Simulation summary

Q: What does r²SCAN+rVV10 with HSE06 band edges give for Cu(111)/ML GaSe (remark: this method failed a lab check: a barrier's change between two contacts, against spectra)?
A: The electron barrier is 0.687 eV and the hole barrier is 2.301 eV.

Task: estimate the r²SCAN+rVV10 with HSE06 band edges result for P42/mnm MoO2(101) on C2/c Nb2O5(100) (remark: this method failed a lab check: a barrier's change between two metals on one substrate).
Answer: electron barrier 0.69 eV and hole barrier 3.42 eV

Task: estimate the r²SCAN with HSE06 band edges result for AuGa2 on Ga2AsP(110) (remark: this method failed a lab check: a barrier's change between two contacts on one III–V crystal; this method failed a lab check: a barrier's change between two nitrides or other such compounds on Si or Ge).
Answer: electron barrier 1.25 eV and hole barrier 0.563 eV

Task: estimate the r²SCAN+rVV10 with HSE06 band edges result for the Ti2AlC(0001) (P6_3/mmc)/InF3(0001) (R-3c) contact (remark: this method failed a lab check: a barrier's change between two metals on one substrate).
Answer: electron barrier 1.05 eV and hole barrier 5.39 eV

Task: estimate the r²SCAN+rVV10 with HSE06 band edges result for Ir(001) on BaO-ended BaZrO3(001) (cubic perovskite structure).
Answer: electron barrier 1.77 eV

Task: estimate the r²SCAN+rVV10 with HSE06 band edges result for the Sn(100) (I4_1/amd)/ScAlN2(100) (Pmc2_1) [wurtzite (11-20)] contact (remark: this method failed a lab check: a barrier's change between two metals on one substrate).
Answer: electron barrier 2.33 eV and hole barrier 1.88 eV

Q: What does r²SCAN with HSE06 band edges give for the CdZnTe2(001)/LaPt2 interface (remark: this method failed its lab check)?
A: The electron barrier is 0.20 eV and the hole barrier is 1.28 eV.

Q: What does r²SCAN with HSE06 band edges give for ZrRu on β-Ga2O3(001) (remark: this method failed its lab check)?
A: The electron barrier is -0.08 eV and the hole barrier is 4.26 eV.

Q: What does r²SCAN+rVV10 with HSE06 band edges give for Ag(001) on LaOBr(001) (matlockite structure)?
A: The electron barrier is 1.16 eV.

Task: estimate the r²SCAN+rVV10 with HSE06 band edges result for the Sr2Nb5O9(001) (P4/mmm)/ZnSnP2(100) (I-42d) contact (remark: this method failed a lab check: a barrier's change between two metals on one substrate).
Answer: electron barrier 0.92 eV and hole barrier 0.79 eV

Q: What does r²SCAN+rVV10 with HSE06 band edges give for the VB(010) (Cmcm)/Dy2O3(110) (Ia-3) contact (remark: this method failed a lab check: a barrier's change between two metals on one substrate; 4f levels left out)?
A: The electron barrier is 1.18 eV and the hole barrier is 4.31 eV.

Task: estimate the r²SCAN+rVV10 with HSE06 band edges result for Fm-3m Al(100) on I4/mmm Sr3Ti2O7(001) (remark: this method failed a lab check: a barrier's change between two metals on one substrate).
Answer: electron barrier 0.0347 eV and hole barrier 3.42 eV

Q: What does r²SCAN with hybrid band edges give for a-La0.6Hf0.4O1.7/4H-SiC (remark: a learned potential made the glass; this method failed a lab check: barrier for electrons)?
A: The electron barrier is 0.46 eV.

Q: What does r²SCAN+rVV10 with HSE06 band edges give for the ScSi(001) (Cmcm)/Ta3N5(001) (Cmcm) contact (remark: this method failed a lab check: a barrier's change between two metals on one substrate)?
A: The electron barrier is 0.552 eV and the hole barrier is 1.68 eV.

Task: estimate the r²SCAN+rVV10 with HSE06 band edges result for the TbAs(100) (Fm-3m)/CaSe(100) (Fm-3m) contact (remark: this method failed a lab check: a barrier's change between two metals on one substrate; 4f levels left out).
Answer: electron barrier 1.23 eV and hole barrier 1.61 eV

Task: estimate the r²SCAN+rVV10 with HSE06 band edges result for the Mo3Si(100) (Pm-3n)/SiC2N4(100) (Pn-3m) contact (remark: this method failed a lab check: a barrier's change between two metals on one substrate).
Answer: electron barrier 2.12 eV and hole barrier 3.44 eV